Compound  Space group  System  Functional  Remark  Result
monoclinic ZrO2  P21/c  interstitial Cr  HSE06  further charges may be stable  (+3/+4) defect level above the top of the valence band 0.76 eV; (+3/+4) defect level below the bottom of the conduction band 4.50 eV; (+2/+3) defect level above the top of the valence band 2.21 eV; (+2/+3) defect level below the bottom of the conduction band 3.05 eV; (+1/+2) defect level above the top of the valence band 3.77 eV; (+1/+2) defect level below the bottom of the conduction band 1.48 eV
defect chalcopyrite Ga<sub>2</sub>ZnS<sub>4</sub>  -  point defect V<sub>S</sub>  r2SCAN with HSE06 band edges  further charges may be stable  (0/+2) defect level above the top of the valence band 1.24 eV; (0/+2) defect level below the bottom of the conduction band 2.31 eV; (−2/0) defect level above the top of the valence band 2.85 eV; (−2/0) defect level below the bottom of the conduction band 0.69 eV
ordered AlSb<sub>0.25</sub>As<sub>0.75</sub>  No. 215  point defect C<sub>As</sub>  HSE06  -  (−1/0) defect level above the top of the valence band 0.08 eV; (−1/0) defect level below the bottom of the conduction band 1.28 eV
InP  -  point defect Sn<sub>In</sub>  r2SCAN+rVV10 with HSE06 band edges  further charges may be stable  (0/+1) defect level above the top of the valence band 1.41 eV; (0/+1) defect level below the bottom of the conduction band 0.01 eV
SnAlCuSe<sub>4</sub>  No. 82  point defect H<sub>i</sub>  r2SCAN+rVV10 with HSE06 band edges  further charges may be stable  (−1/+1) defect level above the top of the valence band 1.19 eV; (−1/+1) defect level below the bottom of the conduction band 0.40 eV
germanium(IV) sulfide  I-42d, No. 122  holmium replacing germanium  HSE06  4f levels left out  (−1/+3) defect level above the top of the valence band 1.02 eV; (−1/+3) defect level below the bottom of the conduction band 2.68 eV
3C-SiC  No. 216  point defect Cl<sub>C</sub>  DD-RSH-CAM  further charges may be stable  (+2/+3) defect level above the top of the valence band 1.52 eV; (+2/+3) defect level below the bottom of the conduction band 0.94 eV; (+1/+2) defect level above the top of the valence band 1.86 eV; (+1/+2) defect level below the bottom of the conduction band 0.59 eV; (0/+1) defect level below the bottom of the conduction band 0.04 eV
CdSe  P63mc  Cd vacancy, site 2b at 1/3 2/3 0.25  HSE06  further charges may be stable  (0/+2) defect level above the top of the valence band 0.47 eV; (0/+2) defect level below the bottom of the conduction band 1.08 eV; (−2/0) defect level above the top of the valence band 0.83 eV; (−2/0) defect level below the bottom of the conduction band 0.72 eV
ordered Hf<sub>0.5</sub>Zr<sub>0.5</sub>O<sub>2</sub>  No. 7  La<sub>Hf</sub>-V<sub>O</sub> pair, ordered arrangement of the alloy atoms  PBE0  -  (+1/+2) defect level above the top of the valence band 0.84 eV; (0/+1) defect level above the top of the valence band 4.30 eV; (−1/0) defect level above the top of the valence band 4.91 eV; (−2/−1) defect level above the top of the valence band 5.58 eV; (−3/−2) defect level above the top of the valence band 5.59 eV
amorphous Sr<sub>20</sub>Ti<sub>20</sub>O<sub>60</sub>  -  point defect C<sub>O</sub>, averaged over sites  r2SCAN  the same calculation in HSE06 failed its lab check; a learned potential made the glass  (+1/+2) defect level above the top of the valence band 2.13 eV; (0/+1) defect level above the top of the valence band 2.50 eV; (−1/0) defect level above the top of the valence band 2.72 eV; (−2/−1) defect level above the top of the valence band 2.60 eV; (−1/+1) defect level above the top of the valence band 2.61 eV; (−2/0) defect level above the top of the valence band 2.66 eV
GaN  -  Al<sub>Ga</sub>-Be<sub>i</sub> pair  r2SCAN  at or just beyond a band edge in HSE06  (+1/+2) defect level above the top of the valence band 2.60 eV
rhombohedral AlLaO<sub>3</sub>  No. 167  point defect V<sub>Al</sub>  HSE06  -  (+1/+3) defect level above the top of the valence band 0.61 eV; (+1/+3) defect level below the bottom of the conduction band 4.82 eV; (−3/+1) defect level above the top of the valence band 1.14 eV; (−3/+1) defect level below the bottom of the conduction band 4.30 eV
AgIn5S8  F-43m  S vacancy, site 16e at 0.87 0.87 0.87  HSE06  further charges may be stable  (+1/+2) defect level above the top of the valence band 0.90 eV; (+1/+2) defect level below the bottom of the conduction band 0.05 eV; (0/+1) defect level above the top of the valence band 0.94 eV; (0/+1) defect level below the bottom of the conduction band 0.01 eV
VAlO<sub>4</sub>  No. 12  native vanadium interstitial  HSE06  further charges may be stable  (+3/+4) defect level above the top of the valence band 0.86 eV; (+3/+4) defect level below the bottom of the conduction band 3.02 eV; (+1/+3) defect level above the top of the valence band 2.17 eV; (+1/+3) defect level below the bottom of the conduction band 1.70 eV
low quartz (SiO<sub>2</sub>)  -  Ge<sub>Si</sub>-S<sub>O</sub> pair  PBE0  the host may rearrange around Ge_Si–S_O(-2)  (−2/−1) defect level above the top of the valence band 7.28 eV
monoclinic HfO2  P21/c  Sn on Hf's site  PBE0  -  (0/+1) defect level above the top of the valence band 0.54 eV; (−2/0) defect level above the top of the valence band 4.94 eV